DFT results

crystal, space group, case, theory, remark, result, measured
tetragonal Co₄La₃Si₂B₂Br, "I-4m2, #119", -, DFT-r2SCAN, -, calculated density 6.21 g cm⁻³; energy above the lowest-energy combination of other phases 40 meV atom⁻¹; E_coh per atom 5.19 eV atom⁻¹; density of states at the Fermi level 0.49 per eV per atom, -
Ru2Al3, I4/mmm, -, r2SCAN+rVV10, -, calculated density 6.99 g cm⁻³; energy above the lowest-energy combination of other phases -19 meV atom⁻¹; E_coh per atom 5.67 eV atom⁻¹; density of states at the Fermi level 0.23 per eV per atom, -
monoclinic TaHfCuTe₅, "C2/m, #12", no spin, r2SCAN+rVV10, -, calculated density 7.74 g cm⁻³; E_coh per atom 4.50 eV atom⁻¹; density of states at the Fermi level 0.16 per eV per atom, -
non-crystalline SiMgOx (Si:Mg = 82:18), -, -, a learned potential, -, mass density (ρ) 2.264 g cm⁻³; atomic number density ρ0 68.034 atoms/nm³; average cation CN 4.079, -
tetragonal CdCs₂H₄, "I4/mmm, #139", -, DFT-r2SCAN, -, calculated density 4.432 g cm⁻³; mean nearest-neighbour (NN) spacing 2.330 Å; a 4.404 Å; unit cell dimension c 14.77 Å; average Cd-site bond length (6 nearest neighbors) 2.114 Å, -
B20 CoSi, P213, -, DFT-r2SCAN, -, calculated density 6.86 g cm⁻³; energy above the lowest-energy combination of other phases -104 meV atom⁻¹; E_coh per atom 5.18 eV atom⁻¹; density of states at the Fermi level 0.14 per eV per atom, density = 6.6 g/cm³ (cubic)
tetragonal CeTeCl, "P4/nmm, #129", -, r2SCAN+rVV10, -, calculated density 6.07 g cm⁻³, -
orthorhombic Mn₅GeO₁₂, "Cmmm, #65", -, DFT-r2SCAN, -, calculated density 5.41 g cm⁻³; energy above the lowest-energy combination of other phases 3 meV atom⁻¹; E_coh per atom 4.98 eV atom⁻¹, -
orthorhombic PtV₂₀Si₄C₇, "Cmm2, #35", -, DFT-r2SCAN, -, calculated density 6.56 g cm⁻³; energy above the lowest-energy combination of other phases 131 meV atom⁻¹; E_coh per atom 5.84 eV atom⁻¹; density of states at the Fermi level 0.46 per eV per atom, -
non-crystalline silicon yttrium titanium oxynitride (Si₀.₅₄Y₀.₃₇Ti₀.₀₉O₁.₃₈₈N₀.₂₈₄), -, -, a learned potential, -, mass density (ρ) 3.706 g cm⁻³; atomic number density ρ0 75.915 atoms/nm³; average cation CN 5.079, -
monoclinic Ba₂SrB₂O₆, "C2/m, #12", -, DFT-r2SCAN, -, calculated density 4.93 g cm⁻³; energy above the lowest-energy combination of other phases -2 meV atom⁻¹; E_coh per atom 6.26 eV atom⁻¹, -
Sb2SiSe5, P21/c, -, r2SCAN+rVV10, -, calculated density 4.94 g cm⁻³; energy above the lowest-energy combination of other phases 19 meV atom⁻¹; E_coh per atom 3.34 eV atom⁻¹, -
monoclinic SnB₃O₆, "P2₁/c, #14", -, DFT-r2SCAN, -, calculated density 3.06 g cm⁻³; energy above the lowest-energy combination of other phases 101 meV atom⁻¹; E_coh per atom 6.12 eV atom⁻¹, -
tetragonal Fe₄Si, "I4/m, #87", -, DFT-r2SCAN, elastically unstable, calculated density 7.19 g cm⁻³, -
monoclinic GaAl₃S₂Se₄, "Cm, #8", -, DFT-r2SCAN, -, calculated density 3.212 g cm⁻³; a 13.23 Å; b-axis length 6.980 Å; unit cell dimension c 6.997 Å; angle between the a and c axes of the conventional cell 121.9 degrees; average bond length from Ga to its 4 closest atoms 2.398 Å, -
amorphous Al80Si20 oxynitride with 50% N, -, -, r2SCAN+rVV10, a learned potential made the glass, mass density (ρ) 3.04 g cm⁻³, -